Au2Sn3In (space group P-6m2, hexagonal) was studied in SevenNet-l3i5 (machine-learned potential), where its volume of the unit cell equals 152.0 Å³ and its number of atoms in the cell equals 6.
Within PET-OMAD-S (machine-learned potential), monoclinic tungsten trioxide (space group P21/c, monoclinic) is found to have a volume of the unit cell of 440.3 Å³ and a number of formula units Z of 8.
Cd2SeTe (space group R3m, rhombohedral) was studied in r²SCAN+rVV10, where its volume of the unit cell (hexagonal axes) equals 753.5 Å³ and its number of formula units Z equals 6.
Within vdW-DF2, ScB3N4 (space group C2/m, monoclinic) is found to have a volume of the unit cell (32 atoms) of 305.3 Å³.
Within GGA-PBEsol, BiTaO4 (space group Pnc2) is found to have a volume of the unit cell (12 atoms) of 163.1 Å³ and a volume per atom of 13.59 Å³.
Within r²SCAN, Ag2CdGeSe2Te2 (space group Fmm2, orthorhombic) is found to have a volume of the unit cell of 936.9 Å³, a number of formula units Z of 4 and a volume per atom of 29.28 Å³.
Within GGA-PBE, TaRu2Al (space group P4/mmm, tetragonal) is found to have a volume of the unit cell (Z = 1) of 59.01 Å³ and a volume per atom of 14.75 Å³.
Within PET-OMAD-S (machine-learned potential), LuGaB2O6 (space group R-3, rhombohedral) is found to have a volume of the unit cell (hexagonal axes) of 300.4 Å³, a number of atoms in the cell of 30 and a volume per atom of 10.01 Å³.
Ti3Au5 (space group P4/mmm) was studied in SevenNet-0 (machine-learned potential), where its volume of the unit cell (Z = 1) equals 138.6 Å³.
Within HISS+SOC, Ti2AlC MAX phase is found to have a volume of the unit cell of 108.3 Å³, a number of atoms in the cell of 8 and a volume per atom of 13.54 Å³.
ScInN2 (space group P4/mmm, tetragonal) was studied in GGA-PBE, where its volume of the unit cell equals 49.10 Å³, its number of formula units Z equals 1 and its volume per atom equals 12.28 Å³.
zinc-blende GaP (space group F-43m) was studied in LAK, where its volume of the unit cell (Z = 4) equals 168.0 Å³.
LiCuMn4S8 (space group F-43m, cubic) was studied in SevenNet-l3i5 (machine-learned potential), where its volume of the unit cell (Z = 4) equals 930.0 Å³.
La2Pd6BSb (space group R-3m, rhombohedral) was studied in r²SCAN, where its volume of the unit cell (hexagonal axes, Z = 3) equals 583.8 Å³.
Within r²SCAN+rVV10, Ti2ZnSn (space group P4/mmm, tetragonal) is found to have a volume of the unit cell of 67.47 Å³ and a number of atoms in the cell of 4.
Within HSE06, Hg3Se2S (space group Cc, monoclinic) is found to have a volume of the unit cell (24 atoms) of 678.0 Å³.